First-principles data

Compound & Space group & System & Theory & Remark & Result \\
\hline
Ba10Cu5O17 & P-1 & - & r²SCAN & - & shear modulus 38 GPa; modulus of elasticity 99 GPa \\
FeTiSbO6 & P42nm & - & r2SCAN+U and HSE06 & signs depend on the cell's orientation & d15 -2.5 pC/N; d31 -1.1 pC/N; d33 0.6 pC/N \\
SrRu2O6 & P-31m & neutral O vacancy & r²SCAN & - & change in total cell magnetization due to one vacancy 0.00 Bohr magnetons \\
Au₅As₃ & Amm2 & - & r²SCAN & - & number of 5d electrons per gold atom in filled states 9.6; EF-referenced center of mass of the occupied Au 5d partial DOS -4.41 eV; number of 4s electrons per arsenic atom in filled states 1.8; EF-referenced center of mass of the occupied As 4s partial DOS -11.03 eV; number of 4p electrons per arsenic atom in filled states 3.4; EF-referenced center of mass of the occupied As 4p partial DOS -3.93 eV \\
HgAg₂SiS₄ & Pmn2₁ & - & r2SCAN + spin-orbit coupling & - & valence-band spin splitting 0.00 meV; CB spin splitting 0.00 meV \\
Ir₃Yb₅ & P4/ncc & - & r²SCAN & - & DOS(EF) (with SOC) 3.56 per eV per atom \\
Ti₂PbO₆ & C2/m & hydrogen interstitial defect, equilibrated with the crystal's decomposition phases & r2SCAN with HSE06 band edges & - & formation energy for EF in the middle of the band gap -0.62 eV \\
SnBaS₃ & Pnma & - & r2SCAN+rVV10 & - & self-trapped hole level depth 0.37 eV; hole self-trapping energy 0.09 eV \\
AlPtTcHf & F4̄3m & - & r²SCAN & - & number of 5d electrons per hafnium atom in filled states 3.0; occupied Hf 5d band center relative to the valence band maximum -3.43 eV; number of 4d electrons per technetium atom in filled states 6.5; occupied Tc 4d band center relative to the valence band maximum -2.01 eV; number of 5d electrons per platinum atom in filled states 8.8; occupied Pt 5d band center relative to the valence band maximum -4.79 eV \\
CoCeO₃ & Cmcm & - & r2SCAN+U & - & Néel temperature TN 12 K; TMF 17 K; magnon bandwidth 4.2 meV \\
hexagonal diamond Si & - & - & r2SCAN + spin-orbit coupling & The undoped crystal's own electrons and holes change the coefficient by 10 μV/K or more up to 10¹⁸ per cm³ at 600 K and up to 10¹⁹ at 900 K, and the second set's often at heavier doping and lower temperature too. Those values, of which some even have their sign reversed, hang on the gap, and on giving electrons and holes the same relaxation time. r2SCAN usually makes a gap too narrow. HSE06 gives these bands a gap of 0.95 eV & undoped thermopower at 300 K with ∇T along a -405 uV/K; undoped thermopower at 600 K with ∇T along a -255 uV/K; undoped thermopower at 900 K with ∇T along a -208 uV/K; Seebeck coefficient Sc of the undoped material at 300 K 368 uV/K; Seebeck coefficient Sc of the undoped material at 600 K 214 uV/K; Seebeck coefficient Sc of the undoped material at 900 K 143 uV/K \\
Cs₂SeO₃ & P3̄m1 & - & r²SCAN & - & bulk modulus B0 22 GPa \\
Er3Si5 on Si(110), with segregated Zr & - & - & r2SCAN with HSE06 band edges & this method failed its lab check; 4f levels left out & n-SBH 0.55 eV; p-SBH 0.57 eV \\
C₁₂H₁₆Br₂O₂ & P1̄ & - & r2SCAN+rVV10 & - & energy above the convex hull 165 meV atom⁻¹; E_coh 4.52 eV/atom; crystallographic density Dx 1.89 g/cc \\
BaCl₂O₆ & Fdd2 & - & r²SCAN & - & stiffness coefficient c44 21.1 GPa; stiffness coefficient c55 13.8 GPa; stiffness coefficient c66 10.4 GPa \\
Sn₂Pb₂SeTe₃ & R3m & - & HSE & - & calculated direct band gap 0.668 eV \\